r²SCAN+rVV10 predicts that the 119Sn Mössbauer spectrum of C6H5O3PSn [Cc] has a tin isomer shift referenced to SnO2 or CaSnO3 of 3.16 mm/s, a Mössbauer quadrupole splitting of tin of 2.11 mm/s, a main component V_zz of the EFG tensor at Sn of -25.2 ×10²¹ V/m² and an asymmetry parameter of the electric field gradient at Sn of 0.25.

r²SCAN gives 119Sn Mössbauer spectroscopy of monoclinic Sc6SnSe5 [C2/m, monoclinic] a tin isomer shift referenced to SnO2 or CaSnO3 of 1.90 mm/s and a Mössbauer quadrupole splitting of tin of 0.03 mm/s.

r²SCAN+rVV10 gives the 119Sn Mössbauer spectrum of K2Sc2SnSe6 [C2/m] a tin isomer shift referenced to SnO2 or CaSnO3 of 1.34 mm/s, a Mössbauer quadrupole splitting of tin of 0.29 mm/s, a main component V_zz of the EFG tensor at Sn of -3.37 ×10²¹ V/m² and an asymmetry parameter of the electric field gradient at Sn of 0.45.

r²SCAN predicts that the 119Sn Mössbauer spectrum of SrCaZnSn [F-43m] has a tin isomer shift referenced to SnO2 or CaSnO3 of 1.99 mm/s and a Mössbauer quadrupole splitting of tin of 0.00 mm/s.

r²SCAN+rVV10 predicts that 119Sn Mössbauer spectroscopy of monoclinic LiAcSnSe3 [P21/m, monoclinic] has a tin isomer shift referenced to SnO2 or CaSnO3 of 3.87 mm/s, a Mössbauer quadrupole splitting of tin of 0.68 mm/s, a main component V_zz of the EFG tensor at Sn of -8.19 ×10²¹ V/m² and an asymmetry parameter of the electric field gradient at Sn of 0.07.

r²SCAN gives 119Sn Mössbauer spectroscopy of tetragonal Mn6Sn2CN [P4/mmm, tetragonal] a tin isomer shift referenced to SnO2 or CaSnO3 of 1.78 mm/s, a Mössbauer quadrupole splitting of tin of -0.57 mm/s, a main component V_zz of the EFG tensor at Sn of 6.86 ×10²¹ V/m² and an asymmetry parameter of the electric field gradient at Sn of 0.06.

r²SCAN+rVV10 predicts that 119Sn Mössbauer spectroscopy of monoclinic Cs2SnSeS2 [C2/m, monoclinic] has a tin isomer shift referenced to SnO2 or CaSnO3 of 1.37 mm/s, a Mössbauer quadrupole splitting of tin of 1.31 mm/s, a main component V_zz of the EFG tensor at Sn of -14.2 ×10²¹ V/m² and an asymmetry parameter of the electric field gradient at Sn of 0.87.

r²SCAN+rVV10 predicts that the 119Sn Mössbauer spectrum of InSn2Bi [P4/mmm] has a tin isomer shift referenced to SnO2 or CaSnO3 of 3.02 mm/s, a Mössbauer quadrupole splitting of tin of 0.20 mm/s, a main component V_zz of the EFG tensor at Sn of -2.11 ×10²¹ V/m² and an asymmetry parameter of the electric field gradient at Sn of 0.90.

r²SCAN predicts that 119Sn Mössbauer spectroscopy of hexagonal Sc5ZrSn3 [P63/mcm, hexagonal] has a tin isomer shift referenced to SnO2 or CaSnO3 of 1.66 mm/s, a Mössbauer quadrupole splitting of tin of -0.24 mm/s, a main component V_zz of the EFG tensor at Sn of 2.77 ×10²¹ V/m² and an asymmetry parameter of the electric field gradient at Sn of 0.41.

r²SCAN predicts that 119Sn Mössbauer spectroscopy of tetragonal SrRh2SnSb [P4/nmm, tetragonal] has a tin isomer shift referenced to SnO2 or CaSnO3 of 1.70 mm/s, a Mössbauer quadrupole splitting of tin of 0.91 mm/s, a main component V_zz of the EFG tensor at Sn of -11.0 ×10²¹ V/m² and an asymmetry parameter of the electric field gradient at Sn of 0.00.

r²SCAN predicts that the 119Sn Mössbauer spectrum of PrRuSn [Pnma] has a tin isomer shift referenced to SnO2 or CaSnO3 of 1.70 mm/s, a Mössbauer quadrupole splitting of tin of -0.93 mm/s, a main component V_zz of the EFG tensor at Sn of 10.4 ×10²¹ V/m² and an asymmetry parameter of the electric field gradient at Sn of 0.70.

r²SCAN predicts that 119Sn Mössbauer spectroscopy of cubic ScCu4Sn [F-43m, cubic] has a tin isomer shift referenced to SnO2 or CaSnO3 of 1.51 mm/s and a Mössbauer quadrupole splitting of tin of 0.00 mm/s.